Computed values

AsRuTe in No. 14 by DFT (r2SCAN) => rms displacement at 298 K (Te, a) 0.061 Å, rms displacement at 298 K (Te, b) 0.058 Å, rms displacement at 298 K (Te, c) 0.058 Å
FeGaLa3S7 in No. 173 by DFT (r2SCAN) => rms displacement at 298 K (La, c) 0.107 Å, rms displacement at 298 K (La, perpendicular to c) 0.093 Å, rms displacement at 298 K (Fe, c) 0.101 Å, rms displacement at 298 K (Fe, perpendicular to c) 0.113 Å, rms displacement at 298 K (Ga, c) 0.083 Å, rms displacement at 298 K (Ga, perpendicular to c) 0.100 Å
PN2H (phospham) in No. 13 by DFT (r2SCAN) => rms displacement at 298 K (P, a) 0.063 Å, rms displacement at 298 K (P, b) 0.060 Å, rms displacement at 298 K (P, c) 0.061 Å, rms displacement at 298 K (N, a) 0.078 Å, rms displacement at 298 K (N, b) 0.080 Å, rms displacement at 298 K (N, c) 0.085 Å
Te2TlY in No. 166 by r2SCAN+rVV10 => rms displacement at 298 K (Tl, c) 0.145 Å, rms displacement at 298 K (Tl, perpendicular to c) 0.153 Å, rms displacement at 298 K (Y, c) 0.112 Å, rms displacement at 298 K (Y, perpendicular to c) 0.095 Å, rms displacement at 298 K (Te, c) 0.106 Å, rms displacement at 298 K (Te, perpendicular to c) 0.101 Å